PBEsol gives A15 Nb3Pt [Pm-3n] a Poisson's ratio (Hill average) of 0.323, a longitudinal speed of sound in a polycrystal of 5.438 km/s, a transverse speed of sound in a polycrystal of 2.779 km/s and an elastic Debye temperature of 361.6 K.
HSE06 gives the scandium zirconium oxide ScZr3O [No. 221] a Poisson's ratio (Hill average) of 0.268, a longitudinal speed of sound in a polycrystal of 5.979 km/s, a transverse speed of sound in a polycrystal of 3.366 km/s and an elastic Debye temperature of 419.7 K.